First-principles data

Task: estimate the r2SCAN+rVV10 result for monoclinic Ba6IrO2 in C2/m.
Answer: cohesive energy of the solid 4.21 eV atom⁻¹, crystallographic density D_x 4.48 g/cm^3 and formation energy with SOC -1.234 eV atom⁻¹

Task: estimate the AFQMC result for trigonal Ca3As2 in P-3m1.
Answer: cohesive energy of the solid 3.505 eV atom⁻¹

Task: estimate the r2SCAN+rVV10 result for BaTe2 in C2/m.
Answer: cohesive energy of the solid 3.78 eV atom⁻¹, crystallographic density D_x 5.61 g/cm^3 and formation energy with SOC -1.364 eV atom⁻¹